At the r2SCAN+rVV10 level, LaAl3Te6 (C2/c, monoclinic) shows a cell volume V (80 atoms) of 2651 Å³.

According to r2SCAN meta-GGA, Sn4B2O11 (P2, monoclinic) has a cell volume V of 586.0 Å³, a number of formula units Z of 3 and a volume per atom of 11.49 Å³.